Calculated properties

SrCuF4 [I41/a] by DFT-r2SCAN => unit-cell volume (Z = 4) 343.0 Å³